monoclinic WInO4 [C2/m] / DFT (r2SCAN) / unit cell volume 286.6 Å³ / number of atoms in the cell 24
Zr2TaCN [C2] / DFT (r2SCAN) / unit cell volume (20 atoms) 280.7 Å³ / volume per atom 14.04 Å³
tetragonal CuRuTi2 [P4/mmm] / DFT (PBEsol) / unit cell volume (Z = 1) 56.19 Å³ / volume per atom 14.05 Å³
rhombohedral AlGa5N4P2 [R3] / DFT (r2SCAN) / unit cell volume (hexagonal axes) 501.0 Å³ / number of formula units Z 3 / volume per atom 13.92 Å³
trigonal Be5CdS4Te2 [P3m1] / r²SCANh / unit cell volume (Z = 1) 225.1 Å³
hexagonal Ni3MgC2 [P6422] / DFT (PBE) / unit cell volume (18 atoms) 173.7 Å³ / volume per atom 9.650 Å³
monoclinic PtTiS4 [P2/m] / PBE+D3(BJ) / unit cell volume (6 atoms) 109.0 Å³ / volume per atom 18.16 Å³
orthorhombic W12In11CoO48 [Cmmm] / r²SCAN+U / unit cell volume (144 atoms) 1732 Å³
rhombohedral Fe12Na12Te7SeO48 [R-3] / r²SCAN+rVV10 / unit cell volume (hexagonal axes) 2887 Å³ / number of atoms in the cell 240 / volume per atom 12.03 Å³
rhombohedral CdSiN2 [R-3m] / PET-OMat-S (machine-learned potential) / unit cell volume (hexagonal axes, 12 atoms) 192.6 Å³
monoclinic Cu4TlTe4 [C2/m] / r²SCAN+rVV10 / unit cell volume (18 atoms) 463.1 Å³
BaSrGeSe4 [Pm] / DFT (r2SCAN) / unit cell volume (Z = 2) 424.6 Å³
tetragonal AlCo2Pt [I-4m2] / AM05 / unit cell volume (Z = 2) 97.66 Å³ / volume per atom 12.21 Å³
tetragonal Nb5Si3 [I4/mcm] / r²SCAN-L / unit cell volume (32 atoms) 515.5 Å³
tetragonal Pb3TiO6 [P4/mmm] / DFT (LDA) / unit cell volume 129.7 Å³ / number of formula units Z 1
orthorhombic Sc4GeSi2Te [Cmcm] / r²SCAN+rVV10 / unit cell volume (Z = 4) 640.6 Å³